| crystal | space group | system | functional | mean phonon Γ/ω at 600 K (r2SCAN+U BTE) [%] |
|---|---|---|---|---|
| lanthanum chromate(V) (LaCrO4) | I4_1/amd, no. 141 | temperature: 600 | Boltzmann equation in r2SCAN+U | 11.18 |